Simulation summary

We ran HSE on a substitutional tungsten impurity at the aluminum site (W_Al) in a-O62.5Al25Si12.5 (mean of the individual site values) (remark: this method missed its lab check; a learned potential made the glass; HSE06 spreads holes too much in silica) and found that its vertical level position in the gap measured from EV, charge change +2 to +1 is 3.94 eV, its vertical transition level (+2 → +1), depth below the conduction band minimum is 1.80 eV, its vertical level position in the gap measured from EV, charge change +1 to +2 is 1.04 eV, its vertical transition level (+1 → +2), depth below the conduction band minimum is 4.70 eV, its vertical level position in the gap measured from EV, charge change +1 to 0 is 5.28 eV and its vertical transition level (+1 → 0), depth below the conduction band minimum is 0.46 eV.